Simulation summary

| formula | symmetry | functional | remark | result |
|---|---|---|---|---|
| La2Pb2O7 | #227 | r²SCAN | - | total magnetic moment 0.00 μB per formula unit |
| ReMn31N32 | #221 | r²SCAN | - | total magnetic moment per formula unit 1.78 μB |
| L21 SnCo2Mn | - | PBEsol+SOC | - | total magnetic moment per formula unit 5.03 μB |
| akimotoite (MgSiO3) | #148 | r²SCAN | - | net moment 0.00 μB/formula unit |
| ZrNb2CrC4 | R3m | MVS | another spin order may be lower | net magnetic moment 2.24 μB/formula unit |
| ZrHf2C3 | #164 | r²SCAN | - | total spin moment 0.00 μB/formula unit |
| NbTcO4 | I41md | r²SCAN | - | net moment per formula unit 0.00 μB |
| TcBr3 | Pmmn | r2SCAN+rVV10 | - | magnetic moment 0.00 μB/formula unit |
| FeW3 | #166 | PBEsol | another spin order may be lower | total spin moment 2.19 μB/formula unit |
| ScZnKTe3 | #63 | r2SCAN+rVV10 | - | net magnetic moment 0.00 μB per formula unit |
| Fe4Ti2GeSi | #123 | PBEsol | - | total magnetic moment 0.00 μB/formula unit |
| NiLiP2O7 | #5 | HSEsol | another spin order may be lower | magnetic moment per formula unit 1.00 μB |
| LuIn4 | Cmmm | r²SCAN | - | total magnetic moment 0.00 μB/formula unit |
| antifluorite ReK2Br6 | - | PBE | not the ground state | net magnetisation per formula unit 3.00 μ_B |
| ZnAg2SiSeS3 | #8 | r²SCAN | - | net magnetisation per formula unit 0.00 μ_B |
| CsRb3V4F12 | Im-3m | r2SCAN+U | - | total magnetic moment per formula unit 0.00 μB |
| (C3H3N3)2(I2) | #12 | r2SCAN+D4 | - | total spin moment 0.00 μB/formula unit |
| VBGe2 | #160 | LDA | another spin order may be lower | magnetic moment 2.68 μB per formula unit |
| Fe2Sr3O5 | #71 | r2SCAN+U | - | total magnetic moment 0.00 μB/formula unit |
| Rh6TaSb | #65 | r²SCAN | - | total magnetic moment 0.00 μB per formula unit |
| Ga3Mn | #136 | LDA | other calculations of this phase find no net moment | magnetic moment per formula unit 0.68 μB |
| Ni4ZrP2 | #136 | r²SCAN | - | M_tot 0.00 μB per formula unit |
| T′-CuNd2O4 | - | BLYP | 4f moments left out | total spin moment 0.00 μB per formula unit |
| VPt4Si3 | #6 | PBE | another spin order may be lower | net magnetic moment 1.83 μB/formula unit |